DFT results

formula; symmetry; method; remark; result
ScCl2; P-3m1; DFT-PBEsol; -; net moment per formula unit 0.00 μB
C2H4N2NiO4; P21/c; r2SCAN+rVV10; not the ground state; magnetic moment 2.00 μB/formula unit
Gd2CoAl4Sn2; I4/mmm; DFT (r2SCAN); other calculations of this phase find no net moment; total spin moment 14.21 μB per formula unit
Mg2CrIr5C2; P4/mbm; DFT-PBE; -; net magnetic moment per formula unit 0.00 μB